Computed values

Er3Pd8Sb4 (Fm-3m)
functional: r2SCAN, with independent particles
extinction coefficient κ of the film at a wavelength of 365 nm: 2.22
refractive index n of the film at 365 nm: 2.45

Ti3SiC2 (P63/mmc)
functional: r2SCAN, with independent particles
extinction coefficient κ of the film at a wavelength of 365 nm: 2.51
refractive index n of the film at 365 nm: 2.71